amorphous silicon germanium oxide (Si0.86Ge0.14O2) by r2SCAN+rVV10 (remark: a learned potential made the glass) => ρ 2.51 g/cm³
orthorhombic AuS2Tl in Cmcm by TASK => hole effective mass (harmonic mean over directions) 1.271 mₑ
orthorhombic Cu2MoO4 in Fddd, Ta substitutional on Mo (Ta_Mo) by HSE => (0/-) CTL above the VBM 0.45 eV, (0/-) CTL below the CBM 2.09 eV
Nb3V in Fm-3m by DFT-LDA => computed bandgap energy 0.00 eV
a-Ge–Si–Se (5 at.% Ge, 14 at.% Si and 81 at.% Se) by r2SCAN+rVV10 (remark: a learned potential made the glass; this method failed its lab check; its conductivities tend to be low) => thermal conductivity at 600 K from Allen-Feldman theory 0.126 W/mK
orthorhombic Ge4Ni4Sc3 in Immm by r²SCAN => electronic DOS at the Fermi energy 0.47 per eV per atom
hexagonal P3Sc7 in P63mc by r2SCAN+rVV10 => mass density 3.45 g/cm³, E_compound − E_competing phases 7 meV per atom, cohesive energy 5.09 eV atom⁻¹, density of states at the Fermi level 0.55 per eV per atom
orthorhombic Co2Gd2Mn in Immm by MACE-MPA-0 (machine-learned potential) (remark: not the ground state) => K_0 75 GPa
tetragonal F4La2S in P42/mnm by r²SCAN => high-frequency dielectric constant 3.84, phonon contribution to the static permittivity 10.9, index of refraction (n) 1.96, Δn 0.004, sub-bandgap reflectance 0.105, electronic polarisability 13.0 Å³ per formula unit
orthorhombic In2S2Se2Sr in Cccm, conduction-band electrons by HSE06 + spin-orbit coupling => Seebeck coefficient S at T = 300 K and doping concentration 1e+18 cm⁻³ -332 μV/K, Seebeck coefficient S at T = 300 K and doping concentration 1e+19 cm⁻³ -157 μV/K, Seebeck coefficient S at T = 300 K and doping concentration 1e+20 cm⁻³ -99 μV/K
tetragonal BMg3N3 in P4/mmm, Ge substitutional on B (Ge_B), 1 in every 8 substituted by r²SCAN (remark: doubtful) => total magnetic moment per cell 0.333 Bohr magnetons, maximum local spin moment 0.154 Bohr magnetons
orthorhombic Au3Ga4PdY2 in C222, Sn substitutional on Ga (Sn_Ga) (site 2 of 3), 1 in every 12 substituted by r²SCAN => electronic DOS in a window of about ±0.4 eV centered on the Fermi energy 0.439 states/eV per atom
cubic AlCr3 in Pm-3n, (110) slab, terminated by 2 Cr, with Cr beneath by r²SCAN => work function φ 3.86 eV
trigonal CI2Sc2 in P-3m1 by r²SCAN => r2SCAN gap without SOC 0.31 eV
defect chalcopyrite CdGa2Te4 by HSE06 + spin-orbit coupling => relaxation-time-normalized electrical conductivity of the undoped crystal parallel to the a axis at 900 K 0.00014 ×10¹⁸ per Ω m s, σ_c/τ (undoped, 900 K) 0.00012 ×10¹⁸ per Ω m s
Ba2TaN3 in C2/c, Ta 4f7/2 core level by HSE => E_B measured from E_VBM 21.61 eV
trigonal GeI2La2 in P-3m1, conduction-band electrons by r2SCAN + spin-orbit coupling (remark: The undoped crystal's own electrons and holes change the coefficient by 10 μV/K or more up to 10¹⁹ per cm³ at 600 K and up to 10²⁰ at 900 K, and the second set's often at heavier doping and lower temperature too. Those values hang on the gap, and on giving electrons and holes the same relaxation time. r2SCAN usually makes a gap too narrow. HSE06 gives these bands a gap of 0.55 eV) => Seebeck coefficient S at T = 300 K and doping concentration 1e+18 cm⁻³ -521 μV/K, Seebeck coefficient S at T = 300 K and doping concentration 1e+19 cm⁻³ -325 μV/K, Seebeck coefficient S at T = 300 K and doping concentration 1e+20 cm⁻³ -149 μV/K, Seebeck coefficient S at T = 300 K and doping concentration 1e+21 cm⁻³ -36 μV/K
rhombohedral NpO12Y6 in R-3 by r2SCAN+U => formation enthalpy -3.83 eV atom⁻¹
tetragonal B2CLuNi2 in I4/mmm by r²SCAN => imaginary dielectric function ε_2 (interband only) at 0.5 eV 12, imaginary dielectric function ε_2 (interband only) at 0.75 eV 13, imaginary dielectric function ε_2 (interband only) at 1 eV 22, imaginary dielectric function ε_2 (interband only) at 1.25 eV 21, imaginary dielectric function ε_2 (interband only) at 1.5 eV 21, imaginary dielectric function ε_2 (interband only) at 2 eV 18
Fm-3m Au(111) on R3c LiTaO3(11-20) by r2SCAN+rVV10 => shortest nearest-neighbour distance across the interface 2.29 Å, dipole-induced potential shift at the interface 0.471 eV
orthorhombic Mn4Si4Ti3 in Immm by r²SCAN => elastic stiffness C44 93.2 GPa, elastic stiffness C55 101 GPa, elastic stiffness C66 113 GPa
tetragonal NbRuTaV in P4mm by r²SCAN => elastic stiffness C11 384 GPa, elastic stiffness C12 164 GPa, elastic stiffness C13 151 GPa, elastic stiffness C33 380 GPa, elastic stiffness C44 86.6 GPa, elastic stiffness C66 90.6 GPa
C6H18Si2Po in C2/c by r2SCAN+D3(BJ) => formation enthalpy -0.23 eV atom⁻¹
orthorhombic AsGaO4 in C2221 by Boltzmann equation in r2SCAN => relative coherence contribution to the lattice thermal conductivity at 300 K (BTE, r2SCAN) 7.91 %, max-to-min anisotropy ratio of the phonon thermal conductivity at 300 K from r²SCAN BTE calculations 1.71, κ_lat along the lowest-conductivity axis (T = 300 K, BTE, r²SCAN) 3.27 W/mK, average relative linewidth ⟨Γ/ω⟩ at 300 K from the r2SCAN phonon Boltzmann equation 2.70 %, average lattice thermal conductivity at 300 K from the Boltzmann transport equation with r2SCAN 4.10 W/mK, r²SCAN κ_l,avg at T = 300 K and grain size d = 20 nm 1.99 W/mK